Q: What does r2SCAN+rVV10 give for Fm-3m ScSe(100) on Pnma Nd2S3(100)?
A: The shortest distance across is 2.45 Å and the interface dipole is -1.49 eV.

Q: What does r2SCAN+rVV10 give for Fm-3m Au(111)/F-43m AlSb(111)A, lattice match 2?
A: The shortest distance across is 2.55 Å and the interface dipole is 1.24 eV.